Simulation summary

When ScPo (scandium polonide) in P6<sub>3</sub>/mmc is calculated with DFT-HSE06, the frequency of the lowest Γ-point optical mode (negative values denote imaginary frequencies) is 89.68 cm^-1.
When C<sub>11</sub>H<sub>12</sub>BrClN<sub>2</sub>O<sub>2</sub> in P-1 is calculated with r²SCAN+rVV10, the mean Bader effective charge Q<sub>B</sub> of C is 0.28 e, the mean Bader effective charge Q<sub>B</sub> of H is 0.24 e, the mean Bader effective charge Q<sub>B</sub> of O is -1.22 e, the mean Bader effective charge Q<sub>B</sub> of N is -1.35 e, the mean Bader effective charge Q<sub>B</sub> of Br is -0.06 e and the mean Bader effective charge Q<sub>B</sub> of Cl is -0.77 e.
We ran r²SCAN+rVV10 on ZnC<sub>4</sub>H<sub>2</sub>O<sub>4</sub>·2H<sub>2</sub>O in P2<sub>1</sub>/c and found that its magnetic moment is 0.00 μ_B/atom.
When Ba<sub>3</sub>S<sub>5</sub>H<sub>4</sub> in P-3m1 is calculated with r²SCAN+rVV10, the m*<sub>DOS</sub> (electrons) is 2.1 mₑ, the 300 K effective density of conduction-band states N<sub>C</sub> is 7.8e+19 cm^-3, the splitting between the lowest and second-lowest conduction bands is 0.52 eV, the hole effective mass m<sub>h</sub>* is 2.7 mₑ, the m<sub>dh</sub>* is 3.9 mₑ and the effective DOS N<sub>v</sub> (T = 300 K) is 2e+20 cm^-3.
When TlFe<sub>6</sub>Ge in P4/mmm is calculated with DFT-r2SCAN, the volume per atom is 13.3 Å^3/atom.
When Ti<sub>3</sub>Al<sub>2</sub>Ca<sub>3</sub>O<sub>12</sub> in Ia-3d is calculated with DFT-PBEsol, the K<sub>0</sub> is 134 GPa.
We ran DFT-r2SCAN on NaClF<sub>2</sub> in P6<sub>3</sub>/mmc and found that its frequency of the lowest Γ-point optical mode (negative values denote imaginary frequencies) is -32.65 cm^-1, its mean electronic dielectric constant ε<sub>∞</sub> is 2.235, its long-wavelength index of refraction (isotropic average) is 1.495 and its extraordinary minus ordinary refractive index is 0.344.
When the MnNaCs<sub>2</sub>F<sub>6</sub> (1 0 0) surface in C2/m (outermost layer Cs, subsurface F and Cs) is calculated with r²SCAN+U, the perpendicular relaxation of the outermost cesium atoms away from the slab's central plane is -0.19 angstrom.
When the (103) surface of Sc2O2Te in I4/mmm (ending in O over Sc2Te, from the bulk band edges) is calculated with DFT-r2SCAN, the valence band maximum below the vacuum level is 4.28 eV.
When cubic palladium diarsenide (100) on top of monoclinic gallium oxide (100) is calculated with r²SCAN+rVV10 with HSE06 band edges (remark: this method failed a lab check: a barrier's change between two metals on one substrate), the n-type Schottky barrier height is 0.58 eV and the p-type Schottky barrier height is 3.59 eV.
We ran DFT-HSE06 on Ti<sub>2</sub>Mn<sub>6</sub>Ca<sub>8</sub>O<sub>23</sub> in Pmm2 and found that its max abs(m) in Mn atomic spheres is 3.13 μB.
When Sn<sub>4</sub>PtIrCaSr in Amm2 is calculated with DFT-r2SCAN, the lattice constant a is 7.646 angstrom, the lattice parameter b is 4.372 angstrom, the unit-cell parameter c is 11.31 angstrom, the ρ<sub>calc</sub> is 8.696 g/cc, the average nearest-neighbor distance is 2.844 angstrom and the shortest Sr–neighbor distance in the first coordination shell is 3.130 angstrom.